{"formula": "β-TiAl2O5", "case": "Cl_{i}", "xc": "the study of a defect in HSE06 (with r2SCAN's lattice and size correction)", "depth of the defect donor level from the conduction band edge (HSE06 hybrid functional) [eV]": 2.68, "HSE06 defect acceptor level above the VBM [eV]": 2.16, "HSE06 energy separation between the deepest defect level and the nearest band edge [eV]": 2.16}
{"formula": "sinoite (Si2ON2)", "case": "Al_{i}", "xc": "the study of a defect in HSE06 (with r2SCAN's lattice and size correction)", "depth of the defect donor level from the conduction band edge (HSE06 hybrid functional) [eV]": 1.73, "HSE06 defect acceptor level above the VBM [eV]": 4.86, "HSE06 energy separation between the deepest defect level and the nearest band edge [eV]": 2.40}